| compound | symmetry | case | method | result | experiment |
|---|---|---|---|---|---|
| Ti4MnPt5 | Pmmm, no. 47 | - | r2SCAN meta-GGA | calculated E_gap with SO coupling 0.00 eV | - |
| LiUTa2N4 | P2/m | - | r2SCAN meta-GGA | calculated E_gap with SO coupling 0.00 eV | - |
| PuRh3C | Pm-3m, no. 221 | - | r2SCAN meta-GGA | calculated E_gap with SO coupling 0.00 eV | - |
| σ-Ta2Al | - | - | r2SCAN meta-GGA | calculated E_gap with SO coupling 0.00 eV | band gap = 0 eV (metallic, no gap) |
| TaNb2B4 | Immm, no. 71 | - | r2SCAN meta-GGA | calculated E_gap with SO coupling 0.00 eV | - |
| TiSbS2 | C2/c, no. 15 | - | r2SCAN meta-GGA | calculated E_gap with SO coupling 0.00 eV | - |
| InN0.933P0.067 | P63mc | random alloy | HSE06 hybrid DFT | calculated E_gap with SO coupling 0.48 eV; calculated band-gap bowing 3.85 eV | - |
| Y5InTe4 | I4/m, no. 87 | - | HSE06 hybrid DFT | calculated E_gap with SO coupling 0.00 eV | - |
| Ag16Hg7PdGe8S32 | P1, no. 1 | - | r2SCANh | calculated E_gap with SO coupling 1.09 eV; formation energy ΔEcp relative to the most competing phases 17 meV per atom | - |
| SrMg2Sn2 | P2_1/m, no. 11 | - | r2SCAN meta-GGA | calculated E_gap with SO coupling 0.00 eV | - |
| AgPuO4 | Cmmm, no. 65 | - | r2SCAN meta-GGA | calculated E_gap with SO coupling 0.00 eV | - |
| Pb6BiSb2I3 | C2/m | - | r2SCAN+rVV10 | calculated E_gap with SO coupling 0.00 eV | - |
| LaPd2SnSb | P4/nmm | - | HSE06 hybrid DFT | calculated E_gap with SO coupling 0.00 eV | - |
| ZrAl2B28 | P1, no. 1 | - | HSE06 hybrid DFT | calculated E_gap with SO coupling 0.55 eV | - |
| Mg4PbSi | P4/mmm, no. 123 | - | r2SCAN meta-GGA | calculated E_gap with SO coupling 0.00 eV | - |
| CaAl0.75Lu1.25O4 | Pnma, no. 62 | random alloy | HSE06 hybrid DFT | calculated E_gap with SO coupling 5.35 eV; calculated band-gap bowing 1.61 eV; band gap bowing with SOC 1.74 eV | - |